Simulation summary

tetragonal scheelite BiVO4 (space group I4_1/a, tetragonal) was studied in HSE06, where its energy at which optical absorption first reaches 10 per micrometre equals 3.365 eV, its R at 589 nm equals 19.73 %, its 589 nm refractive index equals 2.599, its extinction coefficient k at 589 nm equals 0.000, its 193 nm refractive index equals 2.628 and its extinction coefficient k at 193 nm equals 1.321. Experiment gives BiVO4 (phase not stated) a refractive index of 2.45 (single crystal, at 670 nm, mean refractive index). FeNi3P2 (space group Ibam, orthorhombic) was studied in r2SCAN, where its ε1 at 633 nm equals 1.7 and its imaginary part of the dielectric constant at a wavelength of 633 nm equals 20. Within r2SCAN, Co2GeSi (space group P2_1, monoclinic) (remark: metallic, and in good metals electrons carry most of the heat) is found to have a B/G ratio of 1.96, a vl of 6.60 km/s, a shear wave velocity of 3.63 km/s, a mean sound speed of 4.05 km/s, a Debye temperature θD of 538 K and a minimum lattice thermal conductivity κ_min of 1.5 W m⁻¹ K⁻¹. KBaAsO4 (space group Pnma, orthorhombic) was studied in r2SCAN, where its nearest-neighbour As–O distance equals 1.69 angstrom, its nearest-neighbour Ba–O distance equals 2.68 angstrom and its nearest-neighbour K–O distance equals 2.71 angstrom. Ta3RuB7 (space group Cmcm, orthorhombic) was studied in r2SCAN, where its optical absorption per unit volume of a small spherical particle in water between 400 and 700 nm equals 13 μm²/μm³ and its optical absorption per unit volume of a small spherical particle in water between 700 and 1350 nm equals 3.3 μm²/μm³. Within r2SCAN+rVV10 with HSE06 band edges, NaCl-type LiH(100) on top of rhombohedral Cs2O(10-14), coincidence cell 2 is found to have a VBO (LiH relative to Cs2O) of -0.546 eV and a CBO (LiH relative to Cs2O) of 1.15 eV. Within r2SCAN+U, Eu2VO4 (space group C2/m, monoclinic) is found to have a hyperbolic spectral bandwidth Δ(ħω) of 0.46 eV and a mean imaginary dielectric constant ε₂ due to interband transitions at wavelengths of 800 to 2500 nm of 4.7. La2VN3 (space group C2/c, monoclinic) was studied in r2SCAN, where its 5d-projected local density of states at the Fermi level per eV per lanthanum atom equals 0.33, its 4f-projected local density of states at the Fermi level per eV per lanthanum atom equals 0.078, its 3d-projected local density of states at the Fermi level per eV per vanadium atom equals 0.69 and its 2p-projected local density of states at the Fermi level per eV per nitrogen atom equals 0.077. ZnSbF7 (space group Imma) was studied in r2SCAN, where its mh* along a equals 1.0 m0, its effective mass of holes in the b direction equals 3.3 m0 and its effective mass of holes in the c direction equals 6.7 m0. CsRb5Br6 (space group C2/m, monoclinic) was studied in HSE06, where its theoretical band gap equals 5.52 eV. Within HSE06 with spin-orbit coupling, Bi2O2(TeO3) (space group Cm, monoclinic) is found to have a HSE06 linear spin-splitting constant α_CBM of 0.66 eV Å, an overall weight of one spin axis in the CB-edge spin texture with the HSE06 hybrid functional of 57 %, a difference between the minimum direct gap and the fundamental gap (HSE06+SOC) of 0.78 eV, an overall weight of one spin axis in the VB-edge spin texture with the HSE06 hybrid functional of 67 %, a valley splitting at the valence band maximum (HSE06) of 0.000 meV and a Rashba-like share of the spin pattern at the bottom of the conduction band (HSE06 hybrid functional) of 86 %. Sr2CoFeO6 (space group I4/mmm, tetragonal) was studied in r2SCAN+U, where its G-modulus equals 89.1 GPa, its tensile modulus equals 221 GPa, its Poisson's ratio σ equals 0.24, its theoretical density equals 5.62 g cm⁻³, its bulk modulus −V(∂P/∂V) equals 142 GPa and its universal anisotropy factor AU equals 0.02. Within PET-OMat-S (machine-learned potential), Mn4TaNbO9 (space group P3c1, trigonal) is found to have a lowest optical phonon frequency at Γ (imaginary shown as negative) of 59.76 cm-1. Within r2SCAN, CaBiO3 (space group R3, rhombohedral) (remark: signs depend on the cell's orientation) is found to have an e11 of -0.09 C/m2, an e14 of -0.23 C/m2, an e15 of 0.71 C/m2, an e22 of 0.09 C/m2, an e31 of 0.08 C/m2 and an e33 of 1.78 C/m2. BaLaCuCmO5 (space group Cmmm, orthorhombic) was studied in r2SCAN+U, where its volume per atom equals 14.8 A^3/atom. Within r2SCAN + spin-orbit coupling, LuAgSi (space group P-62m, hexagonal) (remark: The undoped crystal's own electrons and holes change the coefficient by 10 μV/K or more up to 10²¹ per cm³ at 300 K, up to 10²¹ at 600 K and up to 10²¹ at 900 K, and the second set's often at heavier doping and lower temperature too. Those values, of which some even have their sign reversed, hang on the overlap, and on giving electrons and holes the same relaxation time. r2SCAN can close a real gap. HSE06 gives these bands no gap) is found to have an intrinsic σ/τ along the a axis at 300 K of 31 ×10¹⁸ per Ω m s, an intrinsic σ/τ along the a axis at 600 K of 32 ×10¹⁸ per Ω m s, an intrinsic σ/τ along the a axis at 900 K of 34 ×10¹⁸ per Ω m s, an intrinsic electrical conductivity in the c direction divided by the relaxation time at 300 K of 85 ×10¹⁸ per Ω m s, an intrinsic electrical conductivity in the c direction divided by the relaxation time at 600 K of 90 ×10¹⁸ per Ω m s and an intrinsic electrical conductivity in the c direction divided by the relaxation time at 900 K of 98 ×10¹⁸ per Ω m s. Cs2HgTiS4 (space group Fddd, orthorhombic) was studied in r2SCAN+rVV10, where its me* equals 9.90 m0. NaSr3PtO6 (space group R-3c, rhombohedral) was studied in r2SCAN, where its μ0M equals 0.075 T and its DOS spin polarization at EF equals -95 %. Pt4Ag (space group R-3m, rhombohedral) was studied in PBEsol, where its density of states N(E) averaged over approximately EF ± 0.4 eV equals 1.210 states/eV per atom. The (110) surface of NbZnAl (space group Imma, orthorhombic) (outermost layer ZnAl, subsurface Nb and, on the other side, outermost layer Nb, subsurface ZnAl) was studied in r2SCAN, where its γ_avg equals 2.43 J/m^2 and its half the trace of the mean surface stress tensor (tensile positive) equals 2.5 N/m. Within rev-vdW-DF2, hafnium incorporated on the zirconium sublattice (HfZr) in ZrTeSe4 (space group P2/m, monoclinic) (1 in 4) is found to have a theoretical largest energy gap near the Fermi level of 0.682 eV and a theoretical occupied-unoccupied gap of 0.682 eV. Ti6O (space group P-31m) (-2% uniaxial strain along [11-20]) was studied in PBEsol, where its lowest optical phonon frequency at Γ (imaginary shown as negative) equals 141.8 cm-1. Within r2SCAN, the (10-11) surface of Mg4PdPt2Ag (space group R-3m, rhombohedral) (outermost layer half a plane of Ag, subsurface Mg) is found to have an outward relaxation of surface Ag atoms relative to the slab center of -0.13 angstrom. HgMgZn2SeTe3 (space group Pm, monoclinic) was studied in LDA (remark: doubtful: the gap is so narrow that the bands may be crossed or inverted), where its theoretical band gap equals 0.06 eV.